Simulation summary

Compound & Symmetry & Theory & Remark & Result \\
\hline
KMgBr3 (potassium magnesium bromide) & Cmcm, #63 & r2SCAN+rVV10 & - & magnetic moment 0.00 μB/atom \\
RuSb4 & C2/c & r2SCAN+rVV10 & - & formation energy -0.08 eV/atom \\
SrAgMnTe3 & P21/m & r2SCAN+rVV10 & - & plasma frequency 1.46 eV; rms Fermi velocity 2.19 ×10⁵ m/s; resistivity times mean free path 55.0 ×10⁻¹⁶ Ω m²; lowest plasma frequency 1.41 eV; highest plasma frequency 1.49 eV; resistivity times mean free path along best axis 49.6 ×10⁻¹⁶ Ω m² \\
TmIn3Al8P12 (thulium indium aluminum phosphide) & P1, #1 & DFT-r2SCAN & 4f moments left out & magnetic moment 0.00 μB/atom \\